crystal  symmetry  case  theory  result  measured
Ta$_{2}$FeIr$_{2}$NiZn$_{2}$  P$\bar{4}$m2  -  PBEsol+DMFT  electronic specific heat coefficient C$_{el}$/T 10.856 mJ/(mol K²)  -
Mo2GaC  P-6m2  -  PBEsol+DMFT  electronic specific heat coefficient C$_{el}$/T 5.512 mJ/(mol K²)  -
Ta2W4Mo  R-3m  -0.8% uniaxial strain along [0001]  PBEsol+DMFT  electronic specific heat coefficient C$_{el}$/T 6.797 mJ/(mol K²)  -
ScGeSe$_{3}$  Cmc2$_{1}$  -  r2SCAN+rVV10  energy above the convex hull 99 meV atom⁻¹; atomization energy per atom 4.30 eV per atom; density of states at the Fermi level 0.22 per eV per atom; unrenormalized Sommerfeld coefficient γ$_{0}$ 2.65 mJ/(mol K²); density 4.92 g/cm3  -
CoSn$_{3}$F$_{3}$  Im$\bar{3}$  element: Sn  r2SCAN+rVV10, harmonic, at constant volume  lattice specific heat at 298 K in the harmonic approximation (r2SCAN) 162.4 J/(mol K)  -
ZrNbSn  I4/mmm  -  PBEsol+DMFT  electronic specific heat coefficient C$_{el}$/T 4.401 mJ/(mol K²)  -
Ta$_{5}$W$_{4}$Pt  P4/mmm  -  r²SCAN  energy above the convex hull 59 meV atom⁻¹; atomization energy per atom 7.93 eV per atom; density of states at the Fermi level 0.57 per eV per atom; unrenormalized Sommerfeld coefficient γ$_{0}$ 13.5 mJ/(mol K²); density 18.11 g/cm3; formation energy per atom including spin-orbit coupling -0.196 eV per atom  -
BaLaPd$_{2}$Sn$_{4}$  Amm2  -  r²SCAN  energy above the convex hull 9 meV atom⁻¹; atomization energy per atom 4.20 eV per atom; density of states at the Fermi level 0.40 per eV per atom; unrenormalized Sommerfeld coefficient γ$_{0}$ 7.60 mJ/(mol K²); density 7.50 g/cm3; formation energy per atom including spin-orbit coupling -0.796 eV per atom  -
gamma-MoC  -  -  r²SCAN  λ 0.18; share of the total EPC constant due to the three lowest-frequency phonon branches 50 %; T$_{c}$ 0.00 K; superconducting Tc from anisotropic theory 0.00 K; γ (with electron-phonon mass enhancement) 1.1 mJ/(K² mol of formula units); spin-summed Fermi-level DOS 0.19 per eV per atom  MoC (phase not stated): electron–phonon coupling constant = 0.67, superconducting temperature = 14.3 K, Sommerfeld coefficient = 4.4 mJ/(mol K²) (nearly stoichiometric, composition closest to 1:1)
GaTiSbO6  P42nm  -  r²SCAN  C$_{V}$,m at 50 K 14.4 J/(mol K); C$_{V}$,m at 100 K 54.0 J/(mol K); C$_{V}$,m at 200 K 123.3 J/(mol K); C$_{V}$,m at 298 K 162.9 J/(mol K); C$_{V}$,m at 600 K 205.2 J/(mol K); C$_{V}$,m at 1000 K 216.9 J/(mol K)  -
Ni$_{6}$Sn$_{4}$InBi  Amm2  -  PBEsol+DMFT  electronic specific heat coefficient C$_{el}$/T 17.17 mJ/(mol K²)  -
Co$_{9}$B$_{2}$Ge$_{4}$  I$\bar{4}$2m  +4.5% uniaxial strain along [001], other dimensions held  PBEsol+DMFT  electronic specific heat coefficient C$_{el}$/T 68.44 mJ/(mol K²)  -
V$_{2}$AlB$_{2}$  Cmmm  -  PBEsol+DMFT  electronic specific heat coefficient C$_{el}$/T 18.645 mJ/(mol K²)  -
MnRu$_{2}$Li  R$\bar{3}$m  -  PBEsol+DMFT  electronic specific heat coefficient C$_{el}$/T 24.320 mJ/(mol K²)  -
V$_{4}$WC$_{4}$O  R$\bar{3}$m  -  PBEsol+DMFT  electronic specific heat coefficient C$_{el}$/T 19.92 mJ/(mol K²)  -
AlB2-type ZrB$_{2}$  P6/mmm  -  r²SCAN  vib. entropy (50 K) 0.6 J/(mol K); vib. entropy (100 K) 4.8 J/(mol K); vib. entropy (200 K) 19.8 J/(mol K); vib. entropy (298 K) 36.0 J/(mol K); vib. entropy (600 K) 76.5 J/(mol K); vib. entropy (1000 K) 111.9 J/(mol K)  standard entropy = 35.9 J/(mol K) (298 K)
Au$_{5}$Zn$_{5}$Al  P$\bar{1}$  -  r²SCAN  energy above the convex hull 75 meV atom⁻¹; atomization energy per atom 2.75 eV per atom; density of states at the Fermi level 0.23 per eV per atom; unrenormalized Sommerfeld coefficient γ$_{0}$ 6.1 mJ/(mol K²); density 12.34 g/cm3; formation energy per atom including spin-orbit coupling -0.206 eV per atom  -
MgNi4P2  R-3m  -  PBEsol+DMFT  electronic specific heat coefficient C$_{el}$/T 11.515 mJ/(mol K²)  -
LaCuO3  R-3c  -  r²SCAN  C$_{V}$,m at 50 K 17.0 J/(mol K); C$_{V}$,m at 100 K 45.5 J/(mol K); C$_{V}$,m at 200 K 84.5 J/(mol K); C$_{V}$,m at 298 K 102.5 J/(mol K); C$_{V}$,m at 600 K 118.5 J/(mol K); C$_{V}$,m at 1000 K 122.5 J/(mol K)  -
2H-LiNbS$_{2}$  P6$_{3}$/mmc  -  r²SCAN  C$_{V}$,m at 50 K 8.0 J/(mol K); C$_{V}$,m at 100 K 34.4 J/(mol K); C$_{V}$,m at 200 K 72.0 J/(mol K); C$_{V}$,m at 298 K 85.6 J/(mol K); C$_{V}$,m at 600 K 96.0 J/(mol K); C$_{V}$,m at 1000 K 98.4 J/(mol K)  -
Sr$_{3}$MgO  Pm$\bar{3}$m  -  PBEsol  min. optical phonon freq. at Γ (imag. as negative) 88.59 cm⁻¹; entropy S at T = 298.15 K 201.50 J/(mol K)  -
Na$_{3}$YPa$_{2}$Te$_{6}$  C2/m  -  r2SCAN+rVV10  energy above the convex hull 31 meV atom⁻¹; atomization energy per atom 4.26 eV per atom; density of states at the Fermi level 0.54 per eV per atom; unrenormalized Sommerfeld coefficient γ$_{0}$ 15.4 mJ/(mol K²); density 6.13 g/cm3; formation energy per atom including spin-orbit coupling -1.208 eV per atom  -
Ca$_{2}$AgAu$_{4}$Zn$_{3}$  P$\bar{4}$m2  -  r²SCAN  energy above the convex hull 52 meV atom⁻¹; atomization energy per atom 2.99 eV per atom; density of states at the Fermi level 0.34 per eV per atom; unrenormalized Sommerfeld coefficient γ$_{0}$ 8.1 mJ/(mol K²); density 9.61 g/cm3; formation energy per atom including spin-orbit coupling -0.485 eV per atom  -
MgPd$_{6}$Si$_{4}$  P$\bar{6}$m2  -  r²SCAN  energy above the convex hull 15 meV atom⁻¹; atomization energy per atom 4.70 eV per atom; density of states at the Fermi level 0.29 per eV per atom; unrenormalized Sommerfeld coefficient γ$_{0}$ 7.6 mJ/(mol K²); density 7.84 g/cm3  -